{"compound": "CuBr", "space_group": "P63mc", "method": "TPSS", "electron band mass [m0]": 0.17, "measured": "CuBr (zincblende, F-43m): electron mass 0.2 m_e"}
{"compound": "RuFeSr₂O₄", "space_group": "I4/mmm", "method": "r²SCAN", "electron band mass [m0]": 0.48}
{"compound": "aluminum iodide (AlI₃)", "space_group": "R3̄", "method": "r²SCAN", "electron band mass [m0]": 0.81}
{"compound": "rocksalt rubidium fluoride", "method": "rSCAN", "electron band mass [m0]": 0.47}